Simulation summary

Within DFT-r2SCAN, PdPt2Al2 (P4/mbm, #127) is found to have a 4d-projected electron count per Pd site in the occupied bands of 9.4, a Pd 4d-band center vs. E_F (occupied states) of -2.27 eV, a 5d-projected electron count per Pt site in the occupied bands of 9.0, a Pt 5d-band center vs. E_F (occupied states) of -4.12 eV, a 3p-projected electron count per Al site in the occupied bands of 2.2 and an Al 3p-band center vs. E_F (occupied states) of -4.41 eV.

NaTlZrCl6 (P-31c) was studied in r²SCAN+rVV10, where its 6s-projected electron count per Tl site in the occupied bands equals 2.0, its Tl 6s-band center vs. VBM (occupied states) equals -2.85 eV, its 6p-projected electron count per Tl site in the occupied bands equals 0.7, its 4d-projected electron count per Zr site in the occupied bands equals 2.4, its 3p-projected electron count per Cl site in the occupied bands equals 5.5 and its Cl 3p-band center vs. VBM (occupied states) equals -2.11 eV.

HfCoRuIn (F-43m) was studied in DFT-r2SCAN, where its 5s-projected electron count per In site in the occupied bands equals 1.1, its In 5s-band center vs. E_F (occupied states) equals -7.04 eV, its 5p-projected electron count per In site in the occupied bands equals 2.4 and its In 5p-band center vs. E_F (occupied states) equals -3.61 eV.

SrPd2SnSi (P4/nmm) was studied in DFT-r2SCAN, where its 3p-projected electron count per Si site in the occupied bands equals 3.0 and its Si 3p-band center vs. E_F (occupied states) equals -3.21 eV.

Within DFT-r2SCAN, BiTeO4 (Cc, #9) is found to have a 6s-projected electron count per Bi site in the occupied bands of 1.8, a Bi 6s-band center vs. VBM (occupied states) of -7.83 eV, a 6p-projected electron count per Bi site in the occupied bands of 1.3, a Bi 6p-band center vs. VBM (occupied states) of -3.72 eV, a 5s-projected electron count per Te site in the occupied bands of 1.1 and a Te 5s-band center vs. VBM (occupied states) of -8.97 eV.

Within r²SCAN+rVV10, Cs2ThIBr5 (I4mm, #107) is found to have a 5p-projected electron count per Cs site in the occupied bands of 6.0, a Cs 5p-band center vs. VBM (occupied states) of -7.03 eV, a 6d-projected electron count per Th site in the occupied bands of 2.2, a 5f-projected electron count per Th site in the occupied bands of 0.7, a Th 5f-band center vs. VBM (occupied states) of -1.01 eV and a 5p-projected electron count per I site in the occupied bands of 5.4.

TlUO3 (Pm-3m, #221) was studied in r²SCAN+U, where its 5f-projected electron count per U site in the occupied bands equals 2.5, its U 5f-band center vs. VBM (occupied states) equals -1.56 eV, its 2p-projected electron count per O site in the occupied bands equals 4.6 and its O 2p-band center vs. VBM (occupied states) equals -2.74 eV.

Within r²SCAN+rVV10, PS2 (P2_1, #4) is found to have a 3p-projected electron count per P site in the occupied bands of 2.9, a 3p-projected electron count per S site in the occupied bands of 4.3 and a S 3p-band center vs. VBM (occupied states) of -3.37 eV.

CoPd2Se2 (Ibam, #72) was studied in DFT-r2SCAN, where its 3d-projected electron count per Co site in the occupied bands equals 7.9, its Co 3d-band center vs. E_F (occupied states) equals -2.17 eV, its 4d-projected electron count per Pd site in the occupied bands equals 9.2, its Pd 4d-band center vs. E_F (occupied states) equals -2.97 eV, its 4p-projected electron count per Se site in the occupied bands equals 4.3 and its Se 4p-band center vs. E_F (occupied states) equals -5.00 eV.

NiPo2 (P-3m1) was studied in r²SCAN+rVV10, where its 3d-projected electron count per Ni site in the occupied bands equals 8.8, its Ni 3d-band center vs. E_F (occupied states) equals -2.30 eV, its 6p-projected electron count per Po site in the occupied bands equals 4.1 and its Po 6p-band center vs. E_F (occupied states) equals -3.45 eV.

Bi3MnSe6 (R3, #146) was studied in r²SCAN+rVV10, where its 6s-projected electron count per Bi site in the occupied bands equals 2.0, its Bi 6s-band center vs. E_F (occupied states) equals -10.54 eV, its 6p-projected electron count per Bi site in the occupied bands equals 2.3, its 3d-projected electron count per Mn site in the occupied bands equals 5.3, its Mn 3d-band center vs. E_F (occupied states) equals -3.27 eV and its 4p-projected electron count per Se site in the occupied bands equals 4.6.

VMn2Co (P4/mmm, #123) was studied in DFT-r2SCAN, where its 3d-projected electron count per V site in the occupied bands equals 3.9, its V 3d-band center vs. E_F (occupied states) equals -1.74 eV, its 3d-projected electron count per Mn site in the occupied bands equals 5.8, its Mn 3d-band center vs. E_F (occupied states) equals -2.05 eV, its 3d-projected electron count per Co site in the occupied bands equals 7.8 and its Co 3d-band center vs. E_F (occupied states) equals -1.89 eV.